First-principles data

ScCd3 (P63/mmc)
functional: SevenNet-0 (machine-learned potential)
volume of the conventional unit cell (Z = 2): 173.9 Å³
volume per atom: 21.74 Å³

barium magnesium chloride (Ba₂MgCl₆) (P2₁/c, no. 14)
functional: r2SCAN+rVV10
volume of the conventional unit cell: 493.4 Å³
number of formula units Z: 2

strontium magnesium germanide (SrMgGe) (P6̄m2, no. 187)
functional: PET-OMat-S (machine-learned potential)
volume of the unit cell: 85.59 Å³
number of formula units Z: 1

CuSn₂ intermetallic (Fm3̄m, no. 225)
functional: MS-B86bl
unit cell volume: 264.6 Å³
number of atoms in the cell: 12
volume per atom: 22.05 Å³

TaAl₅ intermetallic (P6₃22, no. 182)
functional: LAK
cell volume V (Z = 2): 192.8 Å³

titanium selenide (Ti₃Se₂) (I4/mmm, no. 139)
functional: rVV10
unit cell volume: 192.0 Å³
number of atoms in the cell: 10

Ga₂TeS (R3̄m, no. 166)
functional: DFT (PBEsol)
volume of the unit cell (hexagonal axes): 249.8 Å³
number of formula units Z: 3

MgPH (P2₁/m, no. 11)
functional: hybrid DFT (HSE06)
unit-cell volume: 208.7 Å³
number of atoms in the cell: 12

Ta3B4 (Immm)
functional: DFT (r2SCAN)
volume of the conventional unit cell: 144.2 Å³
number of formula units Z: 2

CoRh₂Se₂O₂ (Imma, no. 74)
functional: DFT (r2SCAN)
unit cell volume (Z = 4): 386.7 Å³

Ta₂GeSi₃ (Cm, no. 8)
functional: DFT (r2SCAN)
cell volume: 178.8 Å³
number of formula units Z: 2
volume per atom: 14.90 Å³

cobalt silicide (Co₅Si) (P6̄2m, no. 189)
functional: PET-OMat-S (machine-learned potential)
cell volume V: 64.43 Å³
number of formula units Z: 1

GeSi₂O₆ (C2, no. 5)
functional: SevenNet-l3i5 (machine-learned potential)
unit cell volume (18 atoms): 245.7 Å³
volume per atom: 13.65 Å³

thortveitite (Sc2Si2O7) (C2/m)
functional: DFT (r2SCAN)
unit cell volume: 253.1 Å³
number of atoms in the cell: 22

rubidium palladium neptunium telluride (Rb₂Pd₂NpTe₄) (C2/m, no. 12)
functional: r2SCAN+rVV10
conventional cell volume: 565.2 Å³
number of formula units Z: 2

TaZrSe2 (P63/mmc)
functional: SevenNet-l3i5 (machine-learned potential)
unit-cell volume: 181.0 Å³
number of atoms in the cell: 8